Simulation summary

We ran HSE06 on CdZnO2 (Pna21) and found that its theoretical smallest direct band-gap energy E_g,dir is 1.62 eV, its mass per unit volume is 6.25 g cm⁻³ and its E_hull (compound itself excluded from the hull) is 13 meV/atom.
We ran r2SCAN on TaMoAu (P21/m) and found that its formation energy per atom is -0.08 eV per atom.
When Fd-3m LaPt2(100) on F-43m BeTe(100), fit 2 is calculated with r²SCAN+rVV10, the shortest interatomic distance across the interface is 2.17 Å and the interface dipole is -1.81 eV.
When the In0.75Al0.25As0.875P0.125/InxGa1−xAs (x = 0.6875) heterojunction (substrate: In0.6875Ga0.3125As(110)) is calculated with HSE06+SOC, the band offset CBM(In0.6875Ga0.3125As) − CBM(In0.75Al0.25As0.875P0.125) is -0.339 eV, the band offset VBM(In0.75Al0.25As0.875P0.125) − VBM(In0.6875Ga0.3125As) is -0.173 eV, the theoretical energy gap of In0.75Al0.25As0.875P0.125 is 0.971 eV and the theoretical energy gap of In0.6875Ga0.3125As is 0.459 eV.
We ran r²SCAN+rVV10 on Bi4As2Se3 (P-3m1) and found that its ratio of bulk to shear moduli (K/G) is 1.52, its longitudinal sound velocity is 3.16 km s⁻¹, its transverse acoustic velocity is 1.87 km s⁻¹, its average elastic wave velocity v_m is 2.07 km s⁻¹, its T_Debye is 203 K and its minimal lattice thermal conductivity (k_min) is 0.42 W/m·K.
When a v_P^0 center (next to 3 Al and 1 Ga) in ordered Ga0.125Al0.875P (P-42m, no. 111) (64-atom cell) is calculated with LDA (remark: doubtful: the moment doesn't fit the electron count, so bands are partly filled on this k-mesh), the total magnetization of the cell is 0.748 Bohr magnetons and the highest spin magnetic moment among all atomic sites is 0.135 Bohr magnetons.
We ran r²SCAN+rVV10 with HSE06 band edges on a LaMg(111) (Pm-3m) contact on MoS2(0001) (P63/mmc) (remark: this method failed a lab check: a barrier's change between two metals on one substrate) and found that its φ_Bn is 0.424 eV and its φ_Bp is 1.02 eV.
When PdNiCo6 (C2/m, no. 12) is calculated with r2SCAN, the PDOS(E_F) of cobalt 3d orbitals per eV per atom of Co is 0.58, the PDOS(E_F) of nickel 3d orbitals per eV per atom of Ni is 0.46 and the PDOS(E_F) of palladium 4d orbitals per eV per atom of Pd is 0.21.